When cubic Na2S(111) on cubic CdS(110) is calculated with r2SCAN+rVV10 with HSE06 band edges, the valence band offset Ev(Na2S) − Ev(CdS) is -0.581 eV and the conduction band offset Ec(Na2S) − Ec(CdS) is 0.894 eV. When monoclinic ZnSiO3(100) on tetragonal MgH2(101) is calculated with r2SCAN+rVV10 with HSE06 band edges, the valence band offset Ev(ZnSiO3) − Ev(MgH2) is -1.53 eV and the conduction band offset Ec(ZnSiO3) − Ec(MgH2) is -0.858 eV. When I-4 ZnGa2Se4(001) on P-3m1 La2O2S(01-11) is calculated with r2SCAN+rVV10 with HSE06 band edges, the valence band offset Ev(ZnGa2Se4) − Ev(La2O2S) is 1.17 eV and the conduction band offset Ec(ZnGa2Se4) − Ec(La2O2S) is -0.48 eV. We ran r2SCAN+rVV10 with HSE06 band edges on tetragonal CuBSe2(101) on rhombohedral BaTiO3(11-20) and found that its valence band offset Ev(CuBSe2) − Ev(BaTiO3) is 3.12 eV and its conduction band offset Ec(CuBSe2) − Ec(BaTiO3) is 1.80 eV.